Within r2SCAN, orthorhombic CaLuTa₂N₄ (Pnnm, no. 58) is found to have a net magnetic moment of 0.00 μB per formula unit. orthorhombic Mn₆Al₅Si₆ (Pmm2, no. 25) was studied in r²SCAN+rVV10, where its net magnetic moment equals 3.00 μB per formula unit. Within r²SCAN+rVV10, cubic TiPtSi (F4̄3m, no. 216) is found to have a net magnetic moment of 0.00 μB per formula unit. monoclinic B₁₅AsN₁₆ (C2/m, no. 12) was studied in HSE06+D3, where its net magnetic moment equals 0.00 μB per formula unit. rhombohedral Li₆NBr₃ (R3̄, no. 148) was studied in HSE06+D3, where its net magnetic moment equals 0.00 μB per formula unit. Within rVV10, trigonal NbMoSe₃Te (P3m1, no. 156) (remark: doubtful: two programs disagree under rVV10; another spin order may be lower) is found to have a net magnetic moment of 0.58 μB per formula unit. Within r²SCAN+U+rVV10, tetragonal Sr₄Mn₂NCl₉ (P4̄2₁m, no. 113) is found to have a net magnetic moment of 0.00 μB per formula unit. Within r²SCAN+D3(BJ), CdI2-type cobalt dioxide (remark: other calculations of this phase find no net moment) is found to have a net magnetic moment of 1.00 μB per formula unit. CrNiIr2 (P4/mmm) was studied in r2SCAN, where its net magnetic moment equals 1.54 μB per formula unit. monoclinic Li₄ZnGe₂TeSe₆ (Cc, no. 9) was studied in r²SCAN+rVV10, where its net magnetic moment equals 0.00 μB per formula unit. orthorhombic TcOs₂Sb₆ (Pnnm, no. 58) was studied in r2SCAN (remark: the magnetic order is undecided), where its net magnetic moment equals 1.00 μB per formula unit. Na2Mg6(CO3)7 (P-3c1) was studied in r2SCAN, where its net magnetic moment equals 0.00 μB per formula unit. tetragonal Fe₅Ni₂ (I4/mmm, no. 139) was studied in r2SCAN, where its net magnetic moment equals 15.3 μB per formula unit. Within r2SCAN, monoclinic CaPtSi (P2₁/c, no. 14) is found to have a net magnetic moment of 0.00 μB per formula unit. Within r²SCAN+rVV10, hexagonal ZrBiH (P6̄m2, no. 187) is found to have a net magnetic moment of 0.00 μB per formula unit. Within r2SCAN, TiSi2S4Br3 (Imma) (remark: the magnetic order is undecided) is found to have a net magnetic moment of 0.08 μB per formula unit.